First-principles data

| formula | symmetry | system | method | remark | surface formation energy [J m-2] |
|---|---|---|---|---|---|
| (100) CaRh surface | No. 63 | - | r2SCAN | - | 0.74 |
| T-YTaO4 | I41/a | (101) surface, ending in O over Y | r2SCAN | - | 1.21 |
| (001) Ca4Ir surface | No. 141 | 8.1 Å thick film | r2SCAN | - | 0.54 |
| (001) Ag2HgSnTeS3 surface | No. 8 | - | r2SCAN+rVV10 | may be polar | 0.83 |
| (001) Ba2Sr3Pd surface | No. 71 | - | r2SCAN | - | 0.34 |
| (010) Ca2Cu2Al3 surface | No. 12 | top layer Ca2Cu2Al3, then Ca2Cu2Al3 | r2SCAN | - | 1.21 |
| In2Ti5N3 | R-3m | (10-11) surface | r2SCAN | - | 1.69 |
| (110) WVO4 surface | No. 109 | 4.7 Å thick film | HSE06 | doubtful: it includes the strain energy of another functional's geometry | 0.62 |